Simulation summary

compound  symmetry  case  theory  result
magnesium zirconium hydride (MgZr$_2$H$_6$)  P-3m1, No. 164  spin-orbit: if heavy  DFT-r2SCAN  phonon-limited resistivity at 300 K along the best direction 12.78 μΩ cm; ratio of the highest to the lowest resistivity by direction 8.32; phonon-limited resistivity at 77 K by Ziman's formula in r2SCAN, with any correction for spin-orbit coupling 2.14 μΩ cm; rise of the phonon-limited resistivity with temperature at 300 K in r2SCAN, with any correction for spin-orbit coupling 0.423 % per K; Drude lifetime of the electrons at 300 K in r2SCAN, with any correction for spin-orbit coupling 18.8 fs; plasma energy in r2SCAN, with any correction for spin-orbit coupling 3.79 eV
molybdenum ruthenium aluminum boride (Mo$_2$RuAl$_4$B$_2$)  Pmmn, No. 59  -  DFT-PBEsol  phonon-limited resistivity at 300 K along the best direction 20.16 μΩ cm; ratio of the highest to the lowest resistivity by direction 20.47; phonon-limited resistivity at 77 K by Ziman's formula 3.34 μΩ cm; rise of the phonon-limited resistivity with temperature at 300 K 0.429 % per K; Drude lifetime of the electrons at 300 K 25.9 fs; plasma energy in PBEsol 2.26 eV